{"formula": "Ti2Pd3Au3", "sg": "R32, rhombohedral", "xc": "r2SCAN", "formation energy [eV per atom]": -0.46}
{"formula": "LiV6O13", "sg": "C2/m, monoclinic", "xc": "r2SCAN+U", "N_3d(E_F) of V in states/(eV·V atom)": 0.23, "N_2p(E_F) of O in states/(eV·O atom)": 0.034}
{"formula": "Tl2TcClF5", "sg": "I4mm", "xc": "r2SCAN", "principal EFG component V_zz at the Tl site [×10²¹ V/m²]": -7.99, "EFG asymmetry parameter η at the Tl site": 0.05, "principal EFG component V_zz at the Tc site [×10²¹ V/m²]": 2.69, "EFG asymmetry parameter η at the Tc site": 0.00, "abs(C_Q) for Tc [MHz]": 8.40, "highest ν_NQR(Tc) [MHz]": 1.40}
{"formula": "CuInAl4Se8", "sg": "C2, monoclinic", "xc": "r2SCAN", "elastic tensor component C11 [GPa]": 78.2, "elastic tensor component C12 [GPa]": 34.5, "elastic tensor component C13 [GPa]": 12.1, "elastic tensor component C22 [GPa]": 63.3, "elastic tensor component C23 [GPa]": 33.2, "elastic tensor component C33 [GPa]": 78.4}
{"formula": "Rb2Sb2OF10", "sg": "P2_1/c, monoclinic", "xc": "r2SCAN", "occupation n_2p per O atom": 5.1, "O 2p-band center vs. VBM (occupied states) [eV]": -1.15, "occupation n_2p per F atom": 5.6, "F 2p-band center vs. VBM (occupied states) [eV]": -2.19}
{"formula": "PdAuZn2", "sg": "Fm-3m, cubic", "xc": "r2SCAN", "N_4d(E_F) of Pd in states/(eV·Pd atom)": 0.21, "N_5d(E_F) of Au in states/(eV·Au atom)": 0.069, "N_3d(E_F) of Zn in states/(eV·Zn atom)": 0.007}
{"formula": "Ba2CuAu3Al4", "sg": "P-4m2, tetragonal", "xc": "r2SCAN", "abs(C_Q) for Cu [MHz]": 12.7, "highest ν_NQR(Cu) [MHz]": 6.36}
{"formula": "Fe6Al2B", "sg": "Fm-3m", "xc": "r2SCAN", "computed electronic band gap [eV]": 0.00}
{"formula": "Mn2Co21B6", "sg": "Fm-3m", "case": "B 1s core level, reference: ZrB2, in space group 191", "xc": "r2SCAN", "electron binding energy with the Fermi level taken as zero [eV]": 187.30, "core-level binding energy shift [eV]": -0.60, "initial-state contribution to the binding energy shift [eV]": -0.25, "core-hole screening contribution to the binding energy shift [eV]": -0.35}
{"formula": "NbRh4Ga5", "sg": "P4/mmm, tetragonal", "xc": "r2SCAN", "Im ε_inter at ħω = 0.5 eV": 58, "Im ε_inter at ħω = 0.75 eV": 33, "Im ε_inter at ħω = 1 eV": 38, "Im ε_inter at ħω = 1.25 eV": 32, "Im ε_inter at ħω = 1.5 eV": 23, "Im ε_inter at ħω = 2 eV": 17}
{"formula": "NdNi2In", "sg": "Pmma, orthorhombic", "xc": "r2SCAN", "shear modulus G [GPa]": 37.8, "tensile modulus [GPa]": 99.5, "Poisson's ratio": 0.32, "ρ [g/cm^3]": 8.40, "B [GPa]": 90.2, "universal anisotropy": 2.6}
{"formula": "CdSn8", "sg": "I4/mmm", "xc": "r2SCAN", "formation energy [eV per atom]": 0.22}
{"formula": "AlGaAs (Al content 37.5%)/AlGaAs (Al content 68.75%) heterostructure grown on GaAs(001)", "xc": "HSE06 + SOC", "CBO (Al0.6875Ga0.3125As relative to Al0.375Ga0.625As) [eV]": -0.040, "VBO (Al0.375Ga0.625As relative to Al0.6875Ga0.3125As) [eV]": 0.182, "computed E_g(Al0.375Ga0.625As) [eV]": 1.812, "computed E_g(Al0.6875Ga0.3125As) [eV]": 1.954}
{"formula": "Hg0.257Mg0.743Te", "sg": "F-43m", "case": "random alloy", "xc": "r2SCAN+rVV10", "formation energy [eV per atom]": -0.80}
{"formula": "BaSrCaMgSi2O8", "sg": "P3m1, trigonal", "case": "(11-20) surface plane, top layer 2 O, then BaSrCaMgSi2O4, from the bulk band edges", "xc": "r2SCAN", "surface electron affinity χ [eV]": 0.62}
{"formula": "SrPd5H8", "sg": "P1, triclinic", "xc": "HSE06", "computed electronic band gap [eV]": 0.00}